First-principles data

compound & symmetry & system & functional & remark & result \\
\hline
Sc4NiPd & F-43m & - & DFT-r2SCAN & - & reflectivity at 450 nm 57 %; reflectivity at 550 nm 59 %; reflectivity at 633 nm 53 %; reflectivity at 650 nm 53 % \\
Mn3RhP2 & Pmc2_1 & - & DFT-r2SCAN & - & stiffness coefficient c11 165 GPa; stiffness coefficient c12 78.1 GPa; stiffness coefficient c13 70.0 GPa; stiffness coefficient c22 230 GPa; stiffness coefficient c23 63.5 GPa; stiffness coefficient c33 160 GPa \\
RbGeIO6 & P312 & - & DFT-r2SCAN & - & bulk modulus divided by modulus of rigidity 2.00; longitudinal wave velocity 4.82 km/s; shear wave velocity 2.64 km/s; average sound speed v_avg 2.95 km/s; Debye temperature (Θ_D) 350 K; κ_L,min 0.90 W/m·K \\
CuGa3P2Se2 & P-4m2 & negative charge carriers (e⁻) & r2SCAN + spin-orbit coupling & The undoped crystal's own electrons and holes change the coefficient by 10 μV/K or more up to 10¹⁸ per cm³ at 900 K, and the second set's often at heavier doping and lower temperature too. Those values hang on the gap, and on giving electrons and holes the same relaxation time. r2SCAN usually makes a gap too narrow. HSE06 gives these bands a gap of 1.53 eV & maximum power factor divided by relaxation time at room temperature with a Seebeck coefficient magnitude of at least 100 μV/K 4.9 ×10¹⁰ W/(m K² s); maximum power factor divided by relaxation time at 600 K with a Seebeck coefficient magnitude of at least 100 μV/K 22 ×10¹⁰ W/(m K² s) \\